Simulation summary

With PBEsol, we obtain for Ga2TiZn (P4/mmm) a conventional cell volume of 58.41 Å³ and a number of atoms in the cell of 4. With PBEsol, we obtain for ordered PbSe0.8Te0.2 (R3m) a conventional cell volume (hexagonal axes) of 1133 Å³ and a number of atoms in the cell of 30. With r2SCAN+rVV10, we obtain for InTe3 (Cmcm) a conventional cell volume of 491.4 Å³ and a number of atoms in the cell of 16. With PBE, we obtain for B2CNi2Y (I4/mmm) a conventional cell volume of 130.8 Å³ and a number of formula units Z of 2.